{"formula": "KMgB4", "sg": "P6/mmm, #191", "case": "spin-orbit: if heavy", "xc": "anisotropic Eliashberg theory in r2SCAN", "anisotropic Eliashberg Tc (r2SCAN, with any spin-orbit correction) [K]": 50.2}